First-principles data

- CdCuGaS3 in #8, self-trapped electron polaron: r2SCAN (remark: no self-trapped carrier was found) trapping energy 0.00 eV
- CuS5Sb2Sc in #36, hole trapped by its own lattice distortion: r²SCAN+rVV10 (remark: no self-trapped carrier was found) trapping energy 0.00 eV
- C6H6N4O3Pb in P-1, self-trapped electron: r²SCAN+rVV10 (remark: the carrier may be free) trapping energy 0.47 eV, trap level below the conduction band edge 1.05 eV, strain energy of the distorted lattice 0.58 eV, hopping activation energy E_a 0.47 eV
- Ag2Se2SnTe in #36, hole trapped by its own lattice distortion: r²SCAN+rVV10 (remark: no self-trapped carrier was found) trapping energy 0.00 eV
- AgBa2Sb in #225, hole trapped by its own lattice distortion: r²SCAN+rVV10 (remark: no self-trapped carrier was found) trapping energy 0.00 eV
- Al6F21NaRb2 in #5, hole trapped by its own lattice distortion: r2SCAN (remark: By its imaginary polar vibration the perfect crystal would distort at 0 K, and these numbers are for the undistorted form) trapping energy 1.97 eV, level position above the VBM 4.72 eV, strain energy of the distorted lattice 2.75 eV, hopping activation energy E_a 0.89 eV
- wurtzite-stannite Cu2GeS4Zn in #31, hole trapped by its own lattice distortion: r2SCAN (remark: no self-trapped carrier was found) trapping energy 0.00 eV
- MgSe8Zn7 in #216, self-trapped electron polaron: r2SCAN (remark: no self-trapped carrier was found) trapping energy 0.00 eV
- delafossite CuGaO2 in R-3m, self-trapped hole: r2SCAN (remark: no self-trapped carrier was found) trapping energy 0.00 eV